1. BaSb2 (I4/mmm): r2SCAN unit cell volume (6 atoms) 228.1 Å³
2. Rb2PdBr4 (rubidium tetrabromopalladate) (I4/mmm): r2SCAN cell volume 528.7 Å³, number of formula units Z 2, volume per atom 37.77 Å³
3. W3TiTl2O12 (C2): r2SCAN unit cell volume 545.8 Å³, number of atoms in the cell 36, volume per atom 15.16 Å³
4. Sr3VPO8 (R3m): vdW-DF-cx unit cell volume (hexagonal axes, 39 atoms) 521.4 Å³
5. AgIO3 (silver iodate) (Pbca): r2SCAN+rVV10 unit cell volume (Z = 8) 584.8 Å³
6. In2TeSe (Cm): r2SCAN+D3(BJ) (remark: doubtful: it relaxed to a cell whose proportions differ from the given one's by over 8%) volume of the unit cell 240.4 Å³, number of formula units Z 2
7. ZrCaSb (P4/nmm): r2SCAN unit cell volume 160.6 Å³, number of atoms in the cell 6, volume per atom 26.76 Å³
8. corundum-type In2O3 (R-3c): PET-OMat-S (machine-learned potential) cell volume (hexagonal axes) 398.4 Å³, number of atoms in the cell 30
9. Sr2LiAsO (P4/mmm): HSE06 unit cell volume 105.6 Å³, number of formula units Z 1
10. ScSb2SeS3Br (Cm): r2SCAN unit cell volume (Z = 2) 406.4 Å³, volume per atom 25.40 Å³
11. NbN (Fm-3m): PBE cell volume V (Z = 4) 85.80 Å³, volume per atom 10.73 Å³
12. brucite MgH2O2 (P-3m1): SevenNet-0+D3(BJ) (machine-learned potential) conventional cell volume 40.74 Å³, number of atoms in the cell 5
13. La4C (P-31m): r2SCAN volume of the unit cell 488.2 Å³, number of formula units Z 3, volume per atom 32.55 Å³
14. V4NiRh3 (Amm2): PBEsol conventional cell volume (Z = 2) 205.1 Å³, volume per atom 12.82 Å³
15. CaNiO2 (P4/mmm): MACE-MPA-0 (machine-learned potential) unit-cell volume 48.27 Å³, number of atoms in the cell 4
16. Bi12GeO20 (I23): optB86b-vdW unit cell volume (Z = 2) 1052 Å³